First-principles data

compound & symmetry & functional & result \\
\hline
SnZrF$_6$ & Fm$\bar{3}$m & r2SCAN shifted to the HSE06 gap & direct optical absorption onset E$_{onset}$ at 10 μm⁻¹ 5.94 eV; optical absorption coefficient for vertical transitions at a wavelength of 589 nm 0.00 per μm; η$_{max}$ of an ideal 0.5 μm thick solar cell (direct transitions only) 0.0 % \\
CdUF6 & Fm-3m & r2SCAN+U shifted to the HSE06 gap & direct optical absorption onset E$_{onset}$ at 10 μm⁻¹ 7.14 eV; optical absorption coefficient for vertical transitions at a wavelength of 589 nm 0.00 per μm; η$_{max}$ of an ideal 0.5 μm thick solar cell (direct transitions only) 0.1 % \\
Cs2NaAgF6 & Fm-3m & r2SCAN shifted to the HSE06 gap & direct optical absorption onset E$_{onset}$ at 10 μm⁻¹ 3.08 eV; optical absorption coefficient for vertical transitions at a wavelength of 589 nm 0.00 per μm; η$_{max}$ of an ideal 0.5 μm thick solar cell (direct transitions only) 3.8 % \\
MnNa$_6$Br$_8$ & Fm$\bar{3}$m & r2SCAN+U+rVV10 shifted to the HSE06 gap & direct optical absorption onset E$_{onset}$ at 10 μm⁻¹ 5.78 eV; optical absorption coefficient for vertical transitions at a wavelength of 589 nm 0.00 per μm; η$_{max}$ of an ideal 0.5 μm thick solar cell (direct transitions only) 0.0 % \\
C16H12F3NO3 & P-1 & r2SCAN+rVV10 shifted to the HSE06 gap & direct optical absorption onset E$_{onset}$ at 10 μm⁻¹ 3.08 eV; optical absorption coefficient for vertical transitions at a wavelength of 589 nm 0.00 per μm; η$_{max}$ of an ideal 0.5 μm thick solar cell (direct transitions only) 4.6 % \\
Hg$_3$Te$_2$Cl$_2$ & I2$_1$3 & r2SCAN+rVV10 shifted to the HSE06 gap & direct optical absorption onset E$_{onset}$ at 10 μm⁻¹ 3.19 eV; optical absorption coefficient for vertical transitions at a wavelength of 589 nm 0.00 per μm; η$_{max}$ of an ideal 0.5 μm thick solar cell (direct transitions only) 5.2 % \\
TiUF$_6$ & Immm & r2SCAN+U shifted to the HSE06 gap & direct optical absorption onset E$_{onset}$ at 10 μm⁻¹ 1.71 eV; η$_{max}$ of an ideal 0.5 μm thick solar cell (direct transitions only) 14.9 % \\
CaAg$_3$Li$_4$F$_{12}$ & Im$\bar{3}$ & r2SCAN shifted to the HSE06 gap & direct optical absorption onset E$_{onset}$ at 10 μm⁻¹ 3.89 eV; optical absorption coefficient for vertical transitions at a wavelength of 589 nm 0.00 per μm; η$_{max}$ of an ideal 0.5 μm thick solar cell (direct transitions only) 0.5 % \\